crystal & method & remark & interfacial work of separation [J/m^2] \\
\hline
ScRh$_3$(111)/silver cobalt oxide (0001) & r²SCAN+rVV10 & this method failed a lab check: work of separation & 2.61 \\
Fd-3m TiW(110) [bcc (110)] on P41212 MgAs4(100) & r²SCAN+rVV10 & this method failed a lab check: work of separation & 2.28 \\